- RuIr$_{6}$Ag$_{3}$ (P3m1, trigonal): PBEsol mean atomic volume 15 A^3/atom
- TbHS (P$\bar{6}$m2, hexagonal): HSE06 (remark: 4f levels left out) calculated VBM–CBM gap 2.4 eV
- NiCo$_{2}$GeSi$_{2}$ (P4mm, tetragonal): PET-OMat-S (machine-learned potential) (remark: without LO-TO splitting) ω$_{max}$(Γ) 354 cm⁻¹
- Ti$_{3}$C$_{2}$N (P$\bar{3}$m1, trigonal), +0.8% uniaxial strain along [1-100]: LDA density of electronic states g(E) within roughly 0.2 eV on either side of the Fermi level 0.239 states/eV per atom